r2SCAN+U gives Co5AlO8 (R-3m) a largest spin moment within a sphere of 2.46 μB.